Calculated properties

YPSe2S2 (P-1, No. 2), temperature: 300 K
functional: r2SCAN+rVV10
median speed (heat carriers along the best direction): 1.7 km/s
median lifetime (heat carriers along the best direction): 14 ps

InGaAlN3 (Cm)
functional: DFT-PBEsol
mean electron effective mass: 0.16 electron masses

SrBeF4 (P21/c, No. 14)
functional: DFT-r2SCAN
electron Frohlich coupling: 4.51
electron polaron binding: 222 meV
electron polaron mass: 1.7 m_e
mean longitudinal polar phonon: 46 meV

WNi3Pd2 (Cmmm, No. 65)
functional: DFT-r2SCAN
formation energy: 0.01 eV per atom

ZnMn3O7 (R-3)
functional: r2SCAN+U
quadrupole coupling size (Mn): 13.1 MHz
highest NQR line (Mn): 3.50 MHz

CaMg3Pd2 (P6/mmm)
functional: DFT-r2SCAN
reflectance (450 nm): 50 %
reflectance (550 nm): 77 %
reflectance (633 nm): 80 %
reflectance (650 nm): 80 %

La2AgAl4Si3 (P-4m2)
functional: DFT-r2SCAN
permittivity at 633 nm (ε1): -6.3
permittivity at 633 nm (ε2): 21

Zr2CrHf2Mn (Cmcm, No. 63)
functional: HISS
remark: doubtful: it relaxed to a cell whose proportions differ from the given one's by over 8%
calculated band gap: 0.00 eV

ullmannite-type PdSbSe
functional: DFT-r2SCAN
formation energy: -0.45 eV per atom

C9H16B9CoP2 (P-1, No. 2)
functional: r2SCAN+rVV10
elastic constant (C11): 18.3 GPa
elastic constant (C12): 6.9 GPa
elastic constant (C13): 6.3 GPa
elastic constant (C22): 23.8 GPa
elastic constant (C23): 7.8 GPa
elastic constant (C33): 19.2 GPa

YNiSb(110) grown on Bi2In4S9(001)
functional: r2SCAN+rVV10
work of separation: 1.42 J/m²
shortest distance across: 2.25 Å
interface dipole: -0.991 eV

CrTh2N3 (Immm)
functional: r2SCAN with spin–orbit coupling
magnetic anisotropy constant: 1.31 MJ/m³
magnetic anisotropy energy: 0.72 meV per magnetic atom